First-principles data

compound & space group & functional & remark & result \\
\hline
tetragonal Ruddlesden-Popper Sr$_3$Hf$_2$O$_7$ & - & SevenNet-l3i5 (machine-learned potential) & - & unit cell volume 359.4 Å³; number of formula units Z 2 \\
orthorhombic BaYAgSe$_3$ (barium yttrium silver selenide) & Cmcm & LDA & - & unit cell volume 604.1 Å³; number of atoms in the cell 24; volume per atom 25.17 Å³ \\
orthorhombic NiSeO$_4$ & Pmn2$_1$ & r2SCAN+U & - & unit cell volume 136.9 Å³; number of atoms in the cell 12 \\
hexagonal Rb$_3$Bi & P6$_3$/mmc & r2SCAN+rVV10 & - & unit cell volume 402.0 Å³; number of formula units Z 2; volume per atom 50.25 Å³ \\
tetragonal PbCdCl$_4$ (lead cadmium chloride) & P4/mmm & PBE & - & unit cell volume (6 atoms) 159.3 Å³; volume per atom 26.55 Å³ \\
trigonal Rb$_3$LiTl$_2$F$_9$ (rubidium lithium thallium fluoride) & P$\bar{3}$m1 & r2SCAN & - & unit cell volume (15 atoms) 251.7 Å³; volume per atom 16.78 Å³ \\
Ta2AsTe2 & R-3m & PBEsol & - & unit cell volume (hexagonal axes) 355.4 Å³; number of formula units Z 3 \\
rhombohedral Zr$_3$CN & R32 & MACE-MPA-0 (machine-learned potential) & - & unit cell volume (hexagonal axes, Z = 6) 451.7 Å³ \\
ZrTa2Al4 & I4/mmm & HSE06 & - & unit cell volume 243.6 Å³; number of atoms in the cell 14; volume per atom 17.40 Å³ \\
tetragonal Zr-Rh-Ga compound Zr$_4$RhGa & I422 & PBEsol & - & unit cell volume (Z = 2) 231.6 Å³ \\
Ta3VC2 & P3m1 & PBEsol & - & unit cell volume 77.49 Å³; number of atoms in the cell 6 \\
HgMnTe & P4/nmm & r2SCAN & - & unit cell volume (Z = 2) 185.7 Å³ \\
hexagonal Y-Cu-Sn compound YCuSn & P6$_3$mc & r2SCAN & - & unit cell volume 129.1 Å³; number of atoms in the cell 6 \\
hcp Li & - & PET-OMAD-S (machine-learned potential) & - & unit cell volume (2 atoms) 40.51 Å³ \\
rock-salt LiCl & Fm-3m & r2SCAN & doubtful & unit cell volume (Z = 4) 131.2 Å³; volume per atom 16.40 Å³ \\
XA-type Fe$_2$CoSi & - & PBEsol & - & unit cell volume (16 atoms) 169.4 Å³ \\
tetragonal Ni$_5$CuSi$_4$ (nickel copper silicide) & P4/mmm & r2SCAN & - & unit cell volume (Z = 1) 109.0 Å³; volume per atom 10.90 Å³ \\
tetragonal Ag-Cu-Zn compound AgCuZn$_2$ & I$\bar{4}$m2 & r2SCAN & - & unit cell volume 112.5 Å³; number of atoms in the cell 8 \\
orthorhombic La-Zn-Ga-Al compound LaZn$_2$GaAl & Imm2 & r2SCAN & - & unit cell volume (Z = 2) 196.0 Å³; volume per atom 19.60 Å³ \\
melilite Sr$_2$FeSi$_2$O$_7$ & - & PBE+U & - & unit cell volume 350.4 Å³; number of formula units Z 2 \\
CdCl$_{4}$Mg & P2/m & PBE+D3(BJ) & - & unit cell volume 141.8 Å³; number of formula units Z 1; volume per atom 23.64 Å³ \\
shandite-type Co$_3$In$_2$S$_2$ & - & PBEsol & - & unit cell volume (hexagonal axes) 318.1 Å³; number of atoms in the cell 21 \\
fluorite-type SiO2 & Fm-3m & r2SCAN & - & unit cell volume 92.84 Å³; number of formula units Z 4; volume per atom 7.737 Å³ \\
cubic Co$_4$Si$_3$Ge$_5$ & P$\bar{4}$3m & PET-OMAD-S (machine-learned potential) & - & unit cell volume 164.3 Å³; number of atoms in the cell 12 \\